DFT results

At the r²SCAN with HSE06 band edges level, a Ge vacancy (VGe) in chalcopyrite BeGeP2 (defect formation energy minimized over growth conditions) (remark: further charges may be stable) shows a defect formation energy of the +2 charge state for E_F at the valence band edge of 1.81 eV, a defect formation energy of the +1 charge state for E_F at the valence band edge of 1.87 eV, a defect formation energy of the 0 charge state for E_F at the valence band edge of 2.27 eV, a defect formation energy of the -2 charge state for E_F at the valence band edge of 6.26 eV and a defect formation energy of the -3 charge state for E_F at the valence band edge of 7.94 eV. According to r²SCAN+rVV10, Ba2YS3 (No. 12) (at T = 600 K) (remark: metallic, and in good metals electrons carry most of the heat; the lattice part leaves out scattering by electrons, so may be too high) has a κ_L of 2.9 W m-1 K-1, an isotopically pure lattice thermal conductivity of 2.9 W m-1 K-1, a lattice thermal conductivity at a grain size of 100 nm of 2.0 W m-1 K-1, a thermal diffusivity α (lattice only) of 2.0 mm²/s, a C_V/V of 1.47 MJ/(m³ K) and a heat-capacity-weighted anharmonic linewidth-to-frequency ratio in percent of 2.8. At the r2SCAN level, CuGeO3 (copper germanate) (No. 148) shows a shortest Ge–O bond length of 1.74 angstrom and a shortest Cu–O bond length of 1.91 angstrom. According to r2SCAN, La2MgIr3As4 (No. 115) has a density of states at the Fermi energy including spin-orbit interaction of 0.35 per eV per atom. According to r2SCAN, CoNiCuSn2 (No. 156) has an enthalpy of formation of 0.01 eV/atom. At the HSE06 level, NaGdSe2(10-11) (No. 166) (terminated by a half-occupied layer of Na, with Se beneath, from the bulk band edges) shows a surface ionization energy of 5.45 eV. At the r2SCAN level, CuTiTaO5 (No. 14) shows a D_calc of 5.68 g/cc and an E_coh of 6.49 eV/atom. According to r²SCAN with HSE06 band edges, a-Al2O3 with a Nb3Fe metal gate (remark: a learned potential made the glass; doubtful) has a Schottky barrier to the valence band of 4.44 eV. At the SevenNet-0 (machine-learned potential) level, Cd5ZnSSe5 (No. 156) ((0001) in-plane biaxial strain of -3%, no out-of-plane cell relaxation) shows a strain energy of 16.72 meV/atom and a mean in-plane stress σ_∥ (positive = tensile) of -3.292 GPa. At the r²SCAN+rVV10 level, W3MoTe2Se6 (No. 187) (at T = 600 K) shows a median group velocity of heat-carrying phonons along the direction of lowest thermal conductivity of 1.3 km s⁻¹ and a median lifetime of heat-carrying phonons along the direction of lowest thermal conductivity of 77 ps. According to r2SCAN, Y2MgCu2 (No. 15) has a L* value of 85, a CIE a* of -1, a yellowness (b*) of 17 and a colour coordinate C* (CIELAB) of 17. According to vdW-DF-C09, ZrSeTe (No. 8) has a mean density of states in a window of roughly ±0.4 eV centred on E_F of 0.217 states/eV per atom. According to r²SCAN+U, NiFe2SiO6 (No. 14) (remark: the magnetic order is undecided) has a magnetization M of 0.20 μB/atom. At the r2SCAN level, Nb2InB (No. 166) shows an enthalpy of formation of -0.42 eV/atom. At the r²SCAN+U level, MnPoO3 (No. 61) shows a V/N of 14.2 Å^3/atom. At the r2SCAN level, NaTcF5 (No. 15) shows an enthalpy of formation of -2.63 eV/atom. According to r2SCAN, Ti4Mo3Cu (No. 47) has a single-crystal elastic constant C11 of 254 GPa, a single-crystal elastic constant C12 of 125 GPa, a single-crystal elastic constant C13 of 134 GPa, a single-crystal elastic constant C22 of 218 GPa, a single-crystal elastic constant C23 of 140 GPa and a single-crystal elastic constant C33 of 248 GPa. At the r²SCAN shifted to the HSE06 gap+SOC level, PaHTeS (No. 160) shows a n_o(589 nm) of 4.79 and a refractive index along the c axis at 589 nm of 3.72. According to r2SCAN, TiTaMo(20-1) (No. 8) has a specific surface energy of 2.32 J m-2. At the r²SCAN+SOC level, conduction-band electrons in Ba(OCN)I (No. 62) shows a maximum PF/τ at 300 K with a Seebeck coefficient of at least 100 μV/K in magnitude of 4.1 ×10¹⁰ W/(m K² s). At the rVV10 level, Sb4Te4SeS (P2/m) shows a lowest zone-center optical phonon frequency (negative if imaginary) of 40.60 cm^-1. According to r2SCAN, CaB2S3O13 (No. 11) has an E_hull of 0.0 meV/atom, an E_coh of 5.13 eV/atom and a D_calc of 2.83 g/cc. At the r²SCAN+rVV10 level, Li3(SO3)(OH) (No. 11) shows an E_hull of 41 meV/atom, an E_coh of 4.26 eV/atom and a D_calc of 2.16 g/cc. According to r²SCAN+rVV10 shifted to the HSE06 gap, C4H10N2 (No. 14) has a refractive index n_b at 589 nm of 1.62, a n (λ = 589 nm, E at 56° to c) of 1.63 and a principal refractive index at 589 nm (34° from a) of 1.65.